DFT results

Formula; Symmetry; Case; Theory; Remark; Result
BaPd3Ga2; P6/mmm; -; r2SCAN; -; "imaginary part of the interband dielectric function at 3 eV 9.1; imaginary part of the interband dielectric function at 5 eV 5.5"
Cu5AsSe6; #12; -; HSE06; -; DOS near E_F (about ±0.4 eV) 0.397 states/eV per atom
Zr6NbZn5; #71; -; r2SCAN; metallic, and in good metals electrons carry most of the heat; "B/G 3.14; longitudinal sound velocity 4.73 km/s; transverse acoustic velocity 2.24 km/s; average elastic wave velocity v_m 2.52 km/s; Debye temp. 282 K; theoretical minimum κ_L 0.73 W m-1 K-1"
Mg2ZnN2 (110) surface; #139; outermost layer Mg2ZnN2, subsurface Mg2ZnN2; r2SCAN; -; surface formation energy 0.72 J m-2